According to PBEsol, Co4N (Pm-3m) (+0.75% biaxial strain in the (001) plane) has a volume of 10.1 A^3/atom.
According to r2SCAN, Pd2InSn2 (Pmmn) has a hyperbolic bandwidth of 0.00 eV and a mean interband ε″ (800–2500 nm) of 39.
According to PET-MAD-S 1.6 (machine-learned potential), PtAu2 (I4/mmm) has a volume of 16.9 A^3/atom.
At the r2SCAN level, Ca4P2BrCl (I-4) shows a theoretical band gap of 1.69 eV.
At the r2SCAN+rVV10 level, Sr8RhAg2 (C2/m) shows a ΔEf of -0.11 eV per atom.
At the r2SCAN level, SiO2 (P21/c) (at 300 K) shows a volumetric heat capacity at constant volume of 1.73 MJ/(m³ K).
According to r2SCAN+rVV10, amorphous Sn0.52Ga0.29Mg0.19O1.67 (remark: a learned potential made the glass; this method failed its lab check; its conductivities tend to be low) has an Allen-Feldman thermal conductivity at 600 K of 0.971 W/mK.
According to HSE06 + spin-orbit coupling, zirconium(I) chloride (R-3m) has an intrinsic thermopower at 300 K with a scattering rate proportional to the density of states of 95 uV/K, an intrinsic thermopower at 600 K with a scattering rate proportional to the density of states of 88 uV/K and an intrinsic thermopower at 900 K with a scattering rate proportional to the density of states of 82 uV/K.
According to r2SCAN, Ag2HfF6 (C2/c) has a convex hull distance ΔE_hull of 0.0 meV/atom, a cohesive energy Ec of 4.74 eV per atom, a crystal density of 7.21 g/cm^3 and an E_form (SOC) of -2.809 eV per atom.
According to evGW0, BeB2ON2 (Cmc2_1) has a theoretical band gap of 8.88 eV.
According to r2SCAN, Sc6SnGe2S3 (C2/m) has an interband imaginary permittivity ε″ at 0.5 eV of 29, an interband imaginary permittivity ε″ at 0.75 eV of 20, an interband imaginary permittivity ε″ at 1 eV of 16, an interband imaginary permittivity ε″ at 1.25 eV of 15, an interband imaginary permittivity ε″ at 1.5 eV of 16 and an interband imaginary permittivity ε″ at 2 eV of 15.
At the r2SCAN level, NaBeAsO4 (I-4) shows an elastic stiffness constant C11 of 137 GPa, an elastic stiffness constant C12 of 32.6 GPa, an elastic stiffness constant C13 of 44.1 GPa, an elastic stiffness constant C33 of 84.4 GPa, an elastic stiffness constant C44 of 44.2 GPa and an elastic stiffness constant C66 of 44.3 GPa.
At the HSE06 level, V3Br7Cl (P3m1) shows a theoretical direct gap Eg^dir of 0.89 eV.
Experiment gives CaF2 (Fm-3m) a smallest direct gap of 11.7 eV (fluorite, single crystal, Γ15-Γ1 interband transition, above exciton peak, reflection spectra). According to HSE06, calcium difluoride (Fm-3m) has a theoretical minimum direct energy gap of 9.616 eV and a direction-averaged hole mass mh (harmonic mean) of 1.949 m₀.
According to r2SCAN, Ir2ZrSi (Cmcm) has an elastic stiffness constant C11 of 315 GPa, an elastic stiffness constant C12 of 198 GPa, an elastic stiffness constant C13 of 216 GPa, an elastic stiffness constant C22 of 383 GPa, an elastic stiffness constant C23 of 121 GPa and an elastic stiffness constant C33 of 462 GPa.
According to r2SCAN+rVV10, lanthanum aluminate (11-20) (R-3c) on copper(I) chloride (110) (F-43m) has a work of separation (WoS) of 1.06 J m-2, a shortest interfacial contact distance of 1.86 angstrom and an interface dipole potential of -0.376 eV.